Calculations on Li3Cr2FeO6 (space group C2/m, monoclinic) with r²SCAN yield a net magnetisation per formula unit of 0.00 μ_B.
Calculations on Tm4PtAl (space group F-43m) with r²SCAN (remark: 4f moments left out) yield a net magnetisation per formula unit of 0.00 μ_B.
With GGA-PBE, we obtain for NaCuS (space group P4/nmm, tetragonal) a net magnetisation per formula unit of 0.00 μ_B.
With HSE06, we obtain for LiYZnO3 (space group P3m1, trigonal) a net magnetisation per formula unit of 0.00 μ_B.
With GGA-PBE, we obtain for Na2CoCrO4 (space group P-3m1, trigonal) (remark: another spin order may be lower) a net magnetisation per formula unit of 3.00 μ_B.
With r2SCAN+rVV10, we obtain for Sc6BeTe2 (space group P-62m, hexagonal) a net magnetisation per formula unit of 0.00 μ_B.
With r²SCAN, we obtain for Ce3AlCrS7 (space group P63, hexagonal) a net magnetisation per formula unit of 7.00 μ_B.
With r2SCAN+rVV10, we obtain for Ba2OBr2 (space group Ibam, orthorhombic) a net magnetisation per formula unit of 0.00 μ_B.